DFT results

Formula	Space group	Theory	Result
Al2SiTe	I-42d	r2SCAN+rVV10	dNN(Al–Si) 2.43 Å; dNN(Al–Te) 2.74 Å
Rh2CoAl	Fm-3m	r2SCAN meta-GGA	dNN(Rh–Al) 2.57 Å; dNN(Rh–Co) 2.57 Å
RhSe₄	P2₁/c	r2SCAN+rVV10	dNN(Se–Se) 2.37 Å; dNN(Rh–Se) 2.45 Å
Y3Rh8Zn	R3m	r2SCAN meta-GGA	dNN(Rh–Rh) 2.59 Å; dNN(Rh–Zn) 2.86 Å; dNN(Y–Rh) 2.95 Å